Simulation summary

With r2SCAN+rVV10, we obtain for Li3CmTe3 (R-3) an energy above the ground-state hull of 25 meV/atom, a cohesive energy per atom of 3.66 eV per atom, a density of 5.50 g/cm3, a total magnetic moment of 0.00 μB per formula unit and an energy of formation including the spin-orbit interaction of -1.283 eV per atom. With r2SCAN+SOC, we obtain for Mo3NbN4 (I4/mmm) a formation energy per atom of -0.4 eV per atom. Calculations on a neutral S interstitial in CoAsS (Pmn21) (24-atom cell) with WC yield a N(E) within ~0.4 eV of EF of 0.357 states/eV per atom, a spin polarisation of the electronic states near the Fermi level of -4.47 %, a net spin magnetization integrated over the cell of 0.579 μB and a maximum atom-resolved spin moment of 0.400 μB. With r2SCAN+rVV10, we obtain for Co2NiCu3As3 (P21/m) a density of 8.64 g/cm3, an energy relative to competing phases of 71 meV/atom, a cohesive energy per atom of 4.16 eV per atom and a density of states at the Fermi level of 0.38 per eV per atom. With r2SCAN, we obtain for CsGaUO2(PO4)2 (P-1) a ratio of bulk to shear moduli (K/G) of 2.16, a longitudinal elastic wave velocity (vl) of 3.47 km s⁻¹, a transverse elastic wave velocity vt of 1.86 km s⁻¹, an average speed of sound of 2.07 km s⁻¹, a T_Debye of 239 K and a lower limit of lattice thermal conductivity of 0.60 W m⁻¹ K⁻¹. With r2SCAN with HSE06 band edges, we obtain for a Pd interstitial defect in β-gallium sesquioxide (in the growth regime where the defect forms most readily) (remark: further charges may be stable) an E_f(q = +4, EF = E_VBM) of -2.84 eV, an E_f(q = +2, EF = E_VBM) of -0.33 eV, an E_f(q = +1, EF = E_VBM) of 1.75 eV and an E_f(q = 0, EF = E_VBM) of 4.44 eV. Calculations on AgTi4Se8 (R-3m) with r2SCAN yield a per-atom electron population of the occupied Ag(4d) states of 9.8, a barycentre of the filled part of the Ag 4d band referenced to the Fermi energy of -4.00 eV, a per-atom electron population of the occupied Ti(3d) states of 2.7, a barycentre of the filled part of the Ti 3d band referenced to the Fermi energy of -3.07 eV, a per-atom electron population of the occupied Se(4p) states of 4.6 and a barycentre of the filled part of the Se 4p band referenced to the Fermi energy of -3.27 eV. Calculations on the (110) facet of Ag2HgGeSe2Te2 (Fmm2) (slab thickness = 9.2 Å) with PBEsol yield a calculated smallest direct gap of 0.943 eV. Calculations on the (10-12) facet of CaAs2O6 (P63/mcm) with r2SCAN yield a VBM depth below vacuum of 7.5 eV. With r2SCAN, we obtain for K2SCl4I2 (I4/mmm) a formation energy per atom of -1.0 eV per atom. Calculations on V4Mn2Fe3 (P-3m1) with r2SCAN yield a reflectance dip wavelength of 540 nm and a dip reflectance of 49 %. Calculations on yttrium orthoborate (YBO3) (Cmcm) with r2SCAN yield a main Raman peak position of 264 cm^-1, a percent of the area under the Raman spectrum due to the strongest band of 13, a Raman scattering efficiency S of the strongest mode of 15 ×10⁻⁹ per cm per sr, a total Raman scattering efficiency S of 120 ×10⁻⁹ per cm per sr and an average electronic permittivity εel of 3.34. Calculations on Ba3CoRu2O9 (P-3m1) (600 K) with r2SCAN+U yield a κL along a in a single 100 nm grain of 2.7 W m⁻¹ K⁻¹, an intragrain lattice thermal conductivity along b for a grain size of 100 nm of 2.7 W m⁻¹ K⁻¹ and a κL ∥ c (within one 100 nm grain) of 2.5 W m⁻¹ K⁻¹. Calculations on CaY2Au6 (P6/mmm) with r2SCAN yield a bulk modulus of 88 GPa. With r2SCAN, we obtain for the (10-11) facet of CaCu5-type SrCu5 (terminated by half a layer of Cu, with Cu and Cu beneath) a work function Φ of 4.1 eV. With r2SCANh, we obtain for Mg2Mn2SeTe3 (P-4m2) (using the Mg2Zn2SeTe3 cell parameters) a maximum atom-resolved spin moment of 4.494 μB.